First-principles data

According to PET-OMat-S (machine-learned potential), MgHCl (space group P6₃/mmc, hexagonal) has a volume of the conventional unit cell of 120.9 Å³, a number of formula units Z of 2 and a volume per atom of 20.15 Å³.
According to DFT-HSE06, BaCd₂AgSi (space group I4mm, tetragonal) has a unit cell volume (10 atoms) of 251.6 Å³.
At the SOGGA11 level, Ga₅N₄P (space group R3m, rhombohedral) shows a cell volume (hexagonal axes, 30 atoms) of 387.4 Å³ and a volume per atom of 12.91 Å³.
According to r2SCANh, Si-wadeite (K₂Si₄O₉) has a unit cell volume (Z = 2) of 359.1 Å³.